Computed values

DFT (r2SCAN) run on Ba2CaPd4Ge3 (space group #115) finished: partial DOS of Ba 5d states at E_F per eV and Ba atom = 0.57, partial DOS of Ca 3d states at E_F per eV and Ca atom = 0.29, partial DOS of Pd 4d states at E_F per eV and Pd atom = 0.28, partial DOS of Ge 4s states at E_F per eV and Ge atom = 0.042, partial DOS of Ge 4p states at E_F per eV and Ge atom = 0.71
r2SCAN+rVV10 run on NbAsSe3 (space group #62) finished: partial DOS of Nb 4d states at E_F per eV and Nb atom = 1.20, partial DOS of As 4s states at E_F per eV and As atom = 0.009, partial DOS of As 4p states at E_F per eV and As atom = 0.079, partial DOS of Se 4p states at E_F per eV and Se atom = 0.11
DFT (r2SCAN) run on HfRhPtCu (space group #47) finished: partial DOS of Hf 5d states at E_F per eV and Hf atom = 0.17, partial DOS of Rh 4d states at E_F per eV and Rh atom = 0.051, partial DOS of Pt 5d states at E_F per eV and Pt atom = 0.053, partial DOS of Cu 3d states at E_F per eV and Cu atom = 0.066
DFT (r2SCAN) run on Al (space group #139) finished: partial DOS of Al 3p states at E_F per eV and Al atom = 0.26